Computed values

rVV10 gives C12H8Br2AuN4 [P-1] a volume of the unit cell of 340.7 Å³, a number of atoms in the cell of 27 and a volume per atom of 12.62 Å³.
rVV10 gives monoclinic Be$_4$STe$_3$ [Pm, No. 6] a unit cell volume of 176.7 Å³, a number of formula units Z of 1 and a volume per atom of 22.08 Å³.
DFT (r2SCAN) gives gamma-Cu$_3$Sn [Fm-3m, No. 225] a unit cell volume (Z = 4) of 225.7 Å³ and a volume per atom of 14.10 Å³.
r2SCAN+rVV10 predicts that monoclinic NdS$_6$Sm$_3$ [P2$_1$/m, No. 11] has a unit cell volume (Z = 2) of 493.4 Å³.
GFN1-xTB (tight binding) gives GaP a volume of the unit cell (Z = 4) of 180.3 Å³.
r2SCAN+rVV10 gives NaPu5Cl12 [C2/m, No. 12] a conventional cell volume (36 atoms) of 938.5 Å³.
DFT (LDA) predicts that cubic AgAl$_3$ [Pm-3m, No. 221] has a unit-cell volume of 64.03 Å³ and a number of formula units Z of 1.
DFT (r2SCAN) predicts that cubic AlCsO$_2$ [Fd-3m, No. 227] has a unit cell volume of 537.9 Å³ and a number of atoms in the cell of 32.
DFT (PBEsol) predicts that cubic CsPbBr3 [Pm-3m] has a cell volume V (Z = 1) of 203.5 Å³.
DFT (r2SCAN) predicts that trigonal CdSb$_2$ [P-3m1, No. 164] has a unit cell volume of 84.72 Å³ and a number of atoms in the cell of 3.
GFN1-xTB (tight binding) predicts that trigonal GaInP$_2$ [P3m1, No. 156] has a volume of the unit cell of 96.46 Å³, a number of formula units Z of 1 and a volume per atom of 24.11 Å³.
DFT (PBEsol) predicts that trigonal BaCd$_2$LaSn$_2$ [P-3m1, No. 164] has a unit-cell volume of 178.7 Å³ and a number of atoms in the cell of 6.
optB88-vdW gives cubic PTa [Fm-3m, No. 225] a cell volume of 130.4 Å³, a number of atoms in the cell of 8 and a volume per atom of 16.30 Å³.
rigid-ion Morse (force field) predicts that Mg2SnGeO6 [R3] has a conventional cell volume (hexagonal axes) of 316.1 Å³, a number of formula units Z of 3 and a volume per atom of 10.54 Å³.
MACE-MPA-0 (machine-learned potential) gives hexagonal Co$_3$GeSi$_2$Ti$_3$ [P-6, No. 174] a volume of the conventional unit cell of 119.1 Å³ and a number of atoms in the cell of 9.
WC gives tetragonal C$_3$Hf$_2$Zr [I4/mmm, No. 139] a unit cell volume of 149.7 Å³, a number of formula units Z of 2 and a volume per atom of 12.47 Å³.
r2SCAN+rVV10 predicts that orthorhombic BaCsP [Pbcn, No. 60] has a cell volume V (Z = 8) of 908.9 Å³.
DFT (r2SCAN) predicts that rhombohedral GeSSeSn [R3m, No. 160] has a unit cell volume (hexagonal axes) of 295.8 Å³ and a number of formula units Z of 3.
rev-vdW-DF2 predicts that trigonal SbTe [P-3m1, No. 164] has a conventional cell volume (12 atoms) of 389.4 Å³ and a volume per atom of 32.45 Å³.
PET-OMat-S (machine-learned potential) gives tetragonal CuRhTi$_2$ [P4/mmm, No. 123] a unit cell volume of 58.91 Å³, a number of formula units Z of 1 and a volume per atom of 14.73 Å³.
DFT (r2SCAN) gives pyrite-type P$_2$Pt a unit-cell volume of 187.7 Å³ and a number of formula units Z of 4.
r2SCAN+U gives tetragonal CrNbO$_4$ [I-4m2, No. 119] a cell volume of 144.0 Å³ and a number of atoms in the cell of 12.
DFT (PBEsol) gives orthorhombic GeSe$_4$Te [Cmmm, No. 65] a cell volume of 316.0 Å³, a number of formula units Z of 2 and a volume per atom of 26.33 Å³.
DFT (r2SCAN) gives tetragonal CrPd$_6$Y [P4/mmm, No. 123] (remark: not the ground state) a conventional cell volume of 128.1 Å³, a number of formula units Z of 1 and a volume per atom of 16.01 Å³.
DFT (r2SCAN) predicts that tetragonal Au$_2$CrNb$_2$ [I4/mmm, No. 139] has a unit-cell volume of 164.2 Å³ and a number of formula units Z of 2.
DFT (r2SCAN) predicts that hexagonal Eu$_2$Mg$_{17}$ [P6$_3$/mmc, No. 194] has a unit-cell volume (Z = 2) of 954.9 Å³.
hybrid DFT (HSE06) gives tetragonal CuInMgTi [P4mm, No. 99] a volume of the unit cell (4 atoms) of 70.84 Å³ and a volume per atom of 17.71 Å³.
DFT (r2SCAN) gives Ag2CdSnTe4 [I-42m] a cell volume V of 542.7 Å³ and a number of formula units Z of 2.
DFT (r2SCAN) gives pyrochlore La$_2$O$_7$Ti$_2$ [Fd-3m, No. 227] a cell volume (Z = 8) of 1135 Å³.
r2SCAN+rVV10 predicts that Sr2TeS [R-3m] has a cell volume (hexagonal axes) of 382.1 Å³ and a number of atoms in the cell of 12.
DFT (LDA) gives SiO2 [P6222] a unit cell volume of 121.7 Å³ and a number of atoms in the cell of 9.
DFT (r2SCAN) predicts that trigonal CdInLiS$_2$ [P3m1, No. 156] has a volume of the conventional unit cell (Z = 1) of 117.0 Å³.